With r2SCAN+rVV10, we obtain for fcc Pt (111) on a hexagonal LaSeF (0001) substrate a closest atomic contact across the interface of 2.35 Å and an interface dipole Δ of 0.448 eV.
With r2SCAN+rVV10, we obtain for cubic Y3Al5O12 (110) on a tetragonal AlInAs2 (112) [zincblende (110)] substrate a closest atomic contact across the interface of 1.77 Å.
Calculations on α-Ta (110) on a tetragonal BaSrTi2O6 (100) [perovskite (110)] substrate with r2SCAN+rVV10 yield a closest atomic contact across the interface of 2.08 Å and an interface dipole Δ of 1.28 eV.
With r2SCAN+rVV10, we obtain for fcc Au (100) on a tetragonal Cu2ZnGeSe4 (001) substrate, coincidence cell 2 a closest atomic contact across the interface of 2.64 Å and an interface dipole Δ of 0.684 eV.
With r2SCAN+rVV10, we obtain for Fm-3m Au(111) on P42/nmc HfO2(100), fit 4 a closest atomic contact across the interface of 2.45 Å and an interface dipole Δ of 0.961 eV.
Calculations on cubic ZrN (100) on an orthorhombic Ca2SnO4 (101) substrate with r2SCAN+rVV10 yield a closest atomic contact across the interface of 1.89 Å and an interface dipole Δ of -0.540 eV.
Calculations on C2/c Cu6Sn5(110) on I4/mmm TiH2(101) with r2SCAN+rVV10 yield a closest atomic contact across the interface of 1.68 Å.
With r2SCAN+rVV10, we obtain for Fm-3m NbN(100) on R-3m Bi2GeTe4(0001) a closest atomic contact across the interface of 3.07 Å.
With r2SCAN+rVV10, we obtain for ε-Cu15Si4 (100) on a zinc-blende ZnTe (100) substrate a closest atomic contact across the interface of 2.39 Å and an interface dipole Δ of 0.369 eV.
With r2SCAN+rVV10, we obtain for Fm-3m Ag(111) on Fm-3m ZrO2(110), fit 2 a closest atomic contact across the interface of 2.42 Å and an interface dipole Δ of 1.04 eV.
With r2SCAN+rVV10, we obtain for rhombohedral PdCoO2 (0001) on a wurtzite-derived Zn2PN3 (100) substrate a closest atomic contact across the interface of 2.12 Å and an interface dipole Δ of 0.447 eV.
Calculations on P-62m TaN(11-20) on Imm2 Cu2GeTe3(010) with r2SCAN+rVV10 yield a closest atomic contact across the interface of 1.97 Å.
Calculations on R-3m Sb(0001) on P-1 CaGe2O5(10-1) with r2SCAN+rVV10 yield a closest atomic contact across the interface of 2.53 Å and an interface dipole Δ of 1.33 eV.
With r2SCAN+rVV10, we obtain for L10 MnPt (001) on a tetragonal ZnSiAs2 (100) substrate a closest atomic contact across the interface of 2.39 Å and an interface dipole Δ of 0.14 eV.
Calculations on tetragonal Ti3Ge (100) on an orthorhombic InBr (010) substrate with r2SCAN+rVV10 yield a closest atomic contact across the interface of 2.51 Å and an interface dipole Δ of -0.43 eV.
With r2SCAN+rVV10, we obtain for P-6m2 MoP(10-10) on Pmn21 Cu2MgSiSe4(010) a closest atomic contact across the interface of 2.23 Å and an interface dipole Δ of 0.871 eV.
Calculations on trigonal Ag2F (01-11) on a cubic ScPdSb (110) substrate with r2SCAN+rVV10 yield a closest atomic contact across the interface of 1.96 Å and an interface dipole Δ of 0.67 eV.
With r2SCAN+rVV10, we obtain for monoclinic Pt5Se4 (001) on an orthorhombic Ta5B6 (010) substrate a closest atomic contact across the interface of 2.02 Å.
Calculations on cubic TiC (100) on an orthorhombic Rb2S3 (110) substrate with r2SCAN+rVV10 yield a closest atomic contact across the interface of 1.78 Å and an interface dipole Δ of 1.10 eV.
With r2SCAN+rVV10, we obtain for cubic VH2 (111) on a cubic Si (111) substrate a closest atomic contact across the interface of 2.11 Å.
With r2SCAN+rVV10, we obtain for cubic YP (100) on a rocksaline MgMoN2 (10-12) substrate a closest atomic contact across the interface of 1.68 Å and an interface dipole Δ of -0.306 eV.
Calculations on I4/mcm Ta2B(101) on P42/mnm TiO2(100) with r2SCAN+rVV10 yield a closest atomic contact across the interface of 1.92 Å and an interface dipole Δ of -1.79 eV.
With r2SCAN+rVV10, we obtain for tetragonal CoSn2 (101) on a monoclinic BiVO4 (010) substrate a closest atomic contact across the interface of 1.94 Å and an interface dipole Δ of -0.620 eV.
With r2SCAN+rVV10, we obtain for cubic NiAl (110) on an orthorhombic CsCuO (100) substrate a closest atomic contact across the interface of 1.79 Å and an interface dipole Δ of 2.51 eV.